{"formula": "CsOsCl6", "sg": "R-3m", "xc": "r2SCAN+rVV10 shifted to the HSE06 gap", "calculated E_onset − E_g [eV]": 0.00, "threshold energy for direct absorption of 10 per micrometer [eV]": 2.35, "direct absorption coefficient at 589 nm [per μm]": 0.00, "η_max of an ideal 0.5 μm thick solar cell (direct transitions only) [%]": 16.6}
{"formula": "CaGa2Sb2O7", "sg": "R32", "xc": "r2SCAN meta-GGA", "remark": "without LO-TO splitting", "highest-frequency Γ mode without LO–TO splitting [cm⁻¹]": 874}
{"formula": "Na2CdTeS", "sg": "P3m1", "xc": "AMSET without the carriers' screening of phonons (r2SCAN's bands fitted to HSE06's, with spin-orbit coupling)", "fraction of hole scattering due to polar phonons in the pure crystal at 600 K [%]": 95, "thermoelectric power factor (PF) anisotropy ratio, best/worst axis, with hole doping optimized for the best axis (AMSET, T = 600 K)": 2.6, "doping-optimised p-type AMSET power factor along the most favourable axis at 600 K [μW/(cm K²)]": 4.3, "AMSET-predicted p-type electrical conductivity at a carrier density of 10¹⁹ cm⁻³ and T = 600 K [S/cm]": 11, "hole drift mobility μ computed using AMSET at a carrier density of 10¹⁹ cm⁻³ and 600 K [cm2/V·s]": 7}
{"formula": "ZrTa2NbB4", "sg": "Pmm2", "xc": "r2SCAN meta-GGA", "mean Bader charge on zirconium atoms [e]": 1.49, "mean Bader charge on tantalum atoms [e]": 0.99, "mean Bader charge on niobium atoms [e]": 1.10, "mean Bader charge on boron atoms [e]": -1.14}
{"formula": "Rh2FeSb(101)", "sg": "I4/mmm", "case": "a half-occupied layer of Sb termination above Rh", "xc": "r2SCAN meta-GGA", "E_vac − E_F [eV]": 4.73}
{"formula": "ScRh3 (110)/BeTe (110) stack", "xc": "r2SCAN+rVV10 with HSE06 band edges", "remark": "this method failed a lab check: a barrier's change between two metals on one substrate", "n-SBH [eV]": 1.19, "p-SBH [eV]": 1.20}
{"formula": "AgCu3In4Te8", "sg": "P1", "xc": "HSE06+SOC", "thermopower S (undoped, best-conducting direction, 600 K) [uV/K]": -423, "thermopower S (undoped, best-conducting direction, 900 K) [uV/K]": -280, "600 K undoped thermopower along the axis of second-highest σ [uV/K]": -420, "900 K undoped thermopower along the axis of second-highest σ [uV/K]": -275, "intrinsic S at T = 600 K along the principal axis with the smallest σ [uV/K]": -392, "intrinsic S at T = 900 K along the principal axis with the smallest σ [uV/K]": -239}
{"formula": "AgP2HS6", "sg": "C2/c", "xc": "r2SCAN meta-GGA", "EFG tensor eigenvalue V_zz for Ag [×10²¹ V/m²]": -2.43, "EFG asymmetry parameter η at the Ag site": 0.47, "EFG tensor eigenvalue V_zz for P [×10²¹ V/m²]": -4.12, "EFG asymmetry parameter η at the P site": 0.44, "EFG tensor eigenvalue V_zz for H [×10²¹ V/m²]": -0.25, "EFG asymmetry parameter η at the H site": 0.60}
{"formula": "Zn2MoO4(TeO3)", "sg": "P21", "case": "on the r2SCAN structure", "xc": "DD-RSH-CAM with spin-orbit coupling", "calculated energy band gap [eV]": 6.16}
{"formula": "BaGeP", "sg": "P21/m", "xc": "r2SCAN+rVV10", "unsigned quadrupole coupling constant (QCC) of Ge [MHz]": 64.2, "max. NQR freq. (Ge) [MHz]": 10.7, "EFG tensor eigenvalue V_zz for P [×10²¹ V/m²]": 5.32, "EFG asymmetry parameter η at the P site": 0.85}
{"formula": "MnPd7Sb2Te2", "sg": "I4/mmm", "case": "antimony-121 Mössbauer spectra", "xc": "r2SCAN meta-GGA", "isomer shift at Sb nuclei (InSb standard) [mm/s]": -0.40, "Sb Mössbauer quadrupole coupling constant e²qQ [mm/s]": 7.51, "EFG tensor eigenvalue V_zz for Sb [×10²¹ V/m²]": -17.1, "EFG asymmetry parameter η at the Sb site": 0.00}
{"formula": "Ga3BN4(010)", "sg": "Cm", "xc": "r2SCAN meta-GGA", "surface IP [eV]": 5.63}
{"formula": "Bi4Te3Se3", "sg": "R3m", "case": "at 300 K", "xc": "r2SCAN+rVV10", "third-order force as a percentage of the second-order force for classical thermal displacements": 20, "100 × τ_4ph⁻¹/τ_total⁻¹ for heat-carrying modes": 7, "percentage contribution of tunneling to thermal conductivity": 10}
{"formula": "Rb2Co(SO4)2·6H2O", "sg": "P21/c", "xc": "r2SCAN+U shifted to the HSE06 gap", "n(589 nm) nearly ⊥ bc": 1.51, "n_b(589 nm)": 1.52, "index of refraction at 589 nm for light polarized 5° from the c-axis": 1.53, "observed": "refractive index = 1.4873 (single crystal, at 718 nm, middle principal value)"}
{"formula": "cadmium selenate", "sg": "Pmn21", "xc": "r2SCAN meta-GGA", "electron effective mass m* [m₀]": 0.36}
{"formula": "stannous selenide", "sg": "Fmm2", "case": "tin-119 Mössbauer spectra", "xc": "r2SCAN+rVV10", "Sn isomer shift relative to CaSnO3 or SnO2 [mm/s]": 3.42, "Sn Mössbauer ΔE_Q [mm/s]": 1.05, "EFG tensor eigenvalue V_zz for Sn [×10²¹ V/m²]": -12.6, "EFG asymmetry parameter η at the Sn site": 0.15}
{"formula": "Mn3Au11(20-1)", "sg": "C2/m", "case": "a half-occupied layer of Au termination above Au, Au, Au and Mn", "xc": "r2SCAN meta-GGA", "E_vac − E_F [eV]": 4.68}
{"formula": "Mg3La4Zn", "sg": "P4/mmm", "case": "neutral zinc vacancy defect (VZn), 32-atom cell", "xc": "SG4", "DOS within ~0.4 eV of E_F [states/eV per atom]": 1.077}
{"formula": "BaWC2", "sg": "Cmce", "xc": "r2SCAN+rVV10", "E_form [eV/atom]": 0.09}
{"formula": "Hf2SiAsTe2", "sg": "P-4m2", "xc": "rVV10", "bulk elastic modulus [GPa]": 48}
{"formula": "Pb3SSe2", "sg": "C2/c", "xc": "DFT-LDA", "softest optical mode frequency at q = 0 (negative if unstable) [cm⁻¹]": 32.12}
{"formula": "carborundum(0001)", "sg": "R-3m", "xc": "r2SCAN meta-GGA", "surface energy γ [J/m²]": 3.35, "observed": "SiC (hexagonal, P63mc): mean surface energy = 3 J/m²"}
{"formula": "NiPu2ZrS5", "sg": "Cmc21", "xc": "r2SCAN meta-GGA", "N(E_F) with SOC [per eV per atom]": 0.20}
{"formula": "Cs3AgF4", "sg": "Immm", "xc": "r2SCAN meta-GGA", "atomic volume [Å3/atom]": 24.3}